Calculated properties

PET-MAD-S 1.6 (machine-learned potential) predicts that Mg₃Cd₃S₃TeSe₂ (space group P31m, #157) has a unit cell volume of 321.3 Å³ and a number of formula units Z of 1.

HSE06 predicts that tetragonal calcium tungstate has a unit cell volume of 315.8 Å³ and a number of formula units Z of 4.

PBEsol predicts that VFeCoSi (space group P4₂22, #93) has a unit cell volume of 174.7 Å³, a number of atoms in the cell of 16 and a volume per atom of 10.92 Å³.

EAM (force field) predicts that TiCoNi₂Al₂ (space group P3m1, #156) has a unit cell volume of 82.20 Å³ and a number of formula units Z of 1.

r²SCAN+D4 predicts that wurtzite aluminum antimonide has a unit cell volume of 117.0 Å³, a number of atoms in the cell of 4 and a volume per atom of 29.24 Å³.

r²SCAN+D3(BJ) predicts that Y₂InSbTe₆ (space group Cm, #8) has a unit cell volume (20 atoms) of 677.4 Å³.

r2SCAN predicts that Ru₂PtGa₃ (space group P4/mmm, #123) has a unit cell volume (6 atoms) of 83.24 Å³ and a volume per atom of 13.87 Å³.

HSE06+D3 gives GaBr3 (space group P21/c) a unit cell volume of 502.7 Å³ and a number of atoms in the cell of 16.